First-principles data

| formula | space group | method | total magnetic moment per atom [μ_B/atom] |
|---|---|---|---|
| Ba$_{3}$Pt$_{4}$Bi$_{4}$ | Imm2, No. 44 | r²SCAN+rVV10 | 0.00 |
| VCu2Au3 | P4/mmm | DFT (r2SCAN) | 0.00 |